According to DFT-r2SCAN, tetragonal LaCo$_4$Ge$_2$ [P4$_2$/mnm, #136] has a number of electrons in occupied 4s states per Ge atom of 1.4, a mean energy of the filled germanium 4s states measured from the Fermi level of -9.19 eV, a number of electrons in occupied 4p states per Ge atom of 3.2 and a mean energy of the filled germanium 4p states measured from the Fermi level of -3.40 eV.

According to DFT-r2SCAN, cubic ScPtZnAl [F$\bar{4}$3m, #216] has a number of electrons in occupied 3p states per Al atom of 2.8 and a mean energy of the filled aluminum 3p states measured from the Fermi level of -3.49 eV.

According to DFT-r2SCAN, triclinic CsHP$_2$O$_6$ [P$\bar{1}$, #2] has a number of electrons in occupied 5p states per Cs atom of 6.0, a DOS-weighted average of E − E$_{VBM}$ over occupied Cs 5p states of -5.12 eV, a number of electrons in occupied 1s states per H atom of 0.4, a DOS-weighted average of E − E$_{VBM}$ over occupied H 1s states of -7.72 eV, a number of electrons in occupied 3p states per P atom of 1.2 and a DOS-weighted average of E − E$_{VBM}$ over occupied P 3p states of -5.46 eV.

According to DFT-r2SCAN, hexagonal ZnHf$_3$N$_2$ [P6$_3$/mmc, #194] has a number of electrons in occupied 3d states per Zn atom of 9.9, a mean energy of the filled zinc 3d states measured from the Fermi level of -7.04 eV, a number of electrons in occupied 5d states per Hf atom of 2.7, a mean energy of the filled hafnium 5d states measured from the Fermi level of -3.34 eV, a number of electrons in occupied 2p states per N atom of 4.1 and a mean energy of the filled nitrogen 2p states measured from the Fermi level of -5.78 eV.

According to DFT-r2SCAN, orthorhombic TiNi$_2$Ga$_2$ [Pmmn, #59] has a number of electrons in occupied 4p states per Ga atom of 2.4 and a mean energy of the filled gallium 4p states measured from the Fermi level of -3.34 eV.

According to DFT-r2SCAN, monoclinic Zr$_2$PtCu [P2$_1$/m, #11] has a number of electrons in occupied 4d states per Zr atom of 3.1, a mean energy of the filled zirconium 4d states measured from the Fermi level of -2.43 eV, a number of electrons in occupied 5d states per Pt atom of 8.8, a mean energy of the filled platinum 5d states measured from the Fermi level of -4.39 eV, a number of electrons in occupied 3d states per Cu atom of 9.6 and a mean energy of the filled copper 3d states measured from the Fermi level of -3.57 eV.

At the DFT-r2SCAN level, monoclinic AgGaAl$_2$ [C2/c, #15] shows a number of electrons in occupied 4d states per Ag atom of 9.7, a mean energy of the filled silver 4d states measured from the Fermi level of -5.92 eV, a number of electrons in occupied 4s states per Ga atom of 1.2, a mean energy of the filled gallium 4s states measured from the Fermi level of -6.01 eV, a number of electrons in occupied 4p states per Ga atom of 2.2 and a mean energy of the filled gallium 4p states measured from the Fermi level of -4.31 eV.

At the r2SCAN+rVV10 level, tetragonal La$_5$InTe$_4$ [I4/m, #87] shows a number of electrons in occupied 5p states per In atom of 2.3, a mean energy of the filled indium 5p states measured from the Fermi level of -0.90 eV, a number of electrons in occupied 5s states per Te atom of 1.6, a mean energy of the filled tellurium 5s states measured from the Fermi level of -12.09 eV, a number of electrons in occupied 5p states per Te atom of 4.4 and a mean energy of the filled tellurium 5p states measured from the Fermi level of -3.82 eV.

According to r2SCAN+rVV10, triclinic C$_6$H$_{16}$F$_6$N$_2$OTi [P$\bar{1}$, #2] has a number of electrons in occupied 2p states per C atom of 3.0, a DOS-weighted average of E − E$_{VBM}$ over occupied C 2p states of -3.78 eV, a number of electrons in occupied 2p states per O atom of 5.0, a DOS-weighted average of E − E$_{VBM}$ over occupied O 2p states of -2.31 eV, a number of electrons in occupied 2p states per F atom of 5.6 and a DOS-weighted average of E − E$_{VBM}$ over occupied F 2p states of -1.90 eV.

According to r2SCAN+rVV10, triclinic C$_{20}$H$_{14}$N$_6$PdS$_4$ [P$\bar{1}$, #2] has a number of electrons in occupied 1s states per H atom of 0.6, a DOS-weighted average of E − E$_{VBM}$ over occupied H 1s states of -7.12 eV, a number of electrons in occupied 3p states per S atom of 4.2 and a DOS-weighted average of E − E$_{VBM}$ over occupied S 3p states of -3.34 eV.

At the r2SCAN+rVV10 level, Ba2SbAs2 [P4/mbm] shows a number of electrons in occupied 4s states per As atom of 1.8, a mean energy of the filled arsenic 4s states measured from the Fermi level of -10.60 eV, a number of electrons in occupied 4p states per As atom of 4.1 and a mean energy of the filled arsenic 4p states measured from the Fermi level of -2.78 eV.

At the DFT-r2SCAN level, orthorhombic LiYb(CN$_2$)$_2$ [Pbcn, #60] shows a number of electrons in occupied 5d states per Yb atom of 1.3, a DOS-weighted average of E − E$_{VBM}$ over occupied Yb 5d states of -4.52 eV, a number of electrons in occupied 4f states per Yb atom of 13.1, a DOS-weighted average of E − E$_{VBM}$ over occupied Yb 4f states of -1.69 eV, a number of electrons in occupied 2p states per C atom of 1.9 and a DOS-weighted average of E − E$_{VBM}$ over occupied C 2p states of -5.00 eV.